First-principles data

With PET-OMAD-S (machine-learned potential), we obtain for infinite-layer SrCuO2 (space group P4/mmm) (+2.25% [100] uniaxial strain) a lowest optical phonon frequency at Γ (imaginary shown as negative) of 141.4 1/cm. With MACE-MPA-0+D3(BJ) (machine-learned potential), we obtain for orthorhombic InAl2B2N5 (space group Imm2) (+3% [001] uniaxial strain) a lowest optical phonon frequency at Γ (imaginary shown as negative) of 116.5 1/cm. With PET-OMat-S (machine-learned potential), we obtain for tetragonal RhNi2Cu2Al5 (space group P4mm) a lowest optical phonon frequency at Γ (imaginary shown as negative) of 78.95 1/cm. With r²SCAN, we obtain for Heusler MnCo2Sn (-1.5% [110] uniaxial strain) a lowest optical phonon frequency at Γ (imaginary shown as negative) of 205.9 1/cm. With HSE, we obtain for tetragonal TaRh (space group P4/mmm) (cell parameters taken from VRh) a lowest optical phonon frequency at Γ (imaginary shown as negative) of 199.2 1/cm. Calculations on rhombohedral Ti3Te4 (space group R-3m) with rVV10 yield a lowest optical phonon frequency at Γ (imaginary shown as negative) of 35.83 1/cm. Calculations on W3NbSi2C6 (space group P3m1) with MACE-MPA-0 (machine-learned potential) yield a lowest optical phonon frequency at Γ (imaginary shown as negative) of -37.32 1/cm. With GGA-PBEsol, we obtain for B19 TiAu (space group Pmma) ((100) in-plane biaxial strain of -2%) a lowest optical phonon frequency at Γ (imaginary shown as negative) of 72.48 1/cm. With r²SCAN, we obtain for ScIrCu (space group Cmcm) a lowest optical phonon frequency at Γ (imaginary shown as negative) of 91.35 1/cm. With r²SCAN, we obtain for V9Ti2Re (space group Cmmm) a lowest optical phonon frequency at Γ (imaginary shown as negative) of 135.0 1/cm. Calculations on monoclinic PbBiO2F (space group P21/m) (uniaxial ε_[001] = +1.5%, ε⊥ = 0) with r²SCAN yield a lowest optical phonon frequency at Γ (imaginary shown as negative) of 39.93 1/cm, a mean high-frequency relative permittivity of 4.574 and a directionally averaged long-wavelength refractive index of 2.139. Calculations on monoclinic vanadium tetraphosphide (VP4) (space group C2/m) with PET-OMat-S (machine-learned potential) yield a lowest optical phonon frequency at Γ (imaginary shown as negative) of 168.8 1/cm. Calculations on cubic NaIn3 (space group Pm-3m) with WC yield a lowest optical phonon frequency at Γ (imaginary shown as negative) of 63.58 1/cm. With GGA-PBEsol, we obtain for tetragonal Ni2CuGa (space group P4/mmm) a lowest optical phonon frequency at Γ (imaginary shown as negative) of 159.3 1/cm. With MACE-MPA-0 (machine-learned potential), we obtain for CaAg3Ga2 (space group Cmmm) (-1% biaxial strain in the (001) plane) a lowest optical phonon frequency at Γ (imaginary shown as negative) of 24.96 1/cm. Calculations on rhombohedral magnesium telluride (MgTe) (space group R-3m) with rev-vdW-DF2 yield a lowest optical phonon frequency at Γ (imaginary shown as negative) of 59.98 1/cm, an average lattice thermal conductivity at room temperature of 5.428 W/m·K, a lattice thermal conductivity κ⊥ (normal to c) at room temperature of 7.446 W/m·K, a c-axis component of the lattice thermal conductivity tensor at room temperature of 1.391 W/m·K and an orientation-averaged phonon thermal conductivity at room temperature for isotopically pure material of 5.566 W/m·K.